DFT results

r2SCAN meta-GGA predicts that B3Cd4O10Y [Cm] has a mass density of 5.67 g/cm^3, an energy relative to competing phases of 5 meV atom⁻¹ and a cohesive energy of the solid of 5.32 eV/atom.

r²SCAN+D4 predicts that Cl7HNSi [P1] has a mass density of 1.91 g/cm^3 and an energy relative to competing phases of 204 meV atom⁻¹.

r2SCAN meta-GGA gives ZnIn2Se4 [Pmm2] a mass density of 5.18 g/cm^3, an energy relative to competing phases of 42 meV atom⁻¹ and a cohesive energy of the solid of 3.05 eV/atom. In the lab, ZnIn2Se4 (defect chalcopyrite, I-4) shows a density of 5.44 g/cm³.

DFT (PBEsol) gives RbAlMo2O8 [P-3m1] a mass density of 3.57 g/cm^3.